HSE06+BSE predicts that Ga3AlN4 (R3m) (+1.6% uniaxial strain along [11-20]) has a refractive index at 589 nm with excitons of 2.364. HSE06+BSE predicts that fluorite-type SnO2 (Fm-3m) has a refractive index at 589 nm with excitons of 2.366. Experiment gives SnO2 (rutile, P42/mnm) a refractive index of 2.006. HSE06+BSE predicts that H6NaOsY (F-43m) (under an applied pressure of 8 GPa) has a refractive index at 589 nm with excitons of 2.464.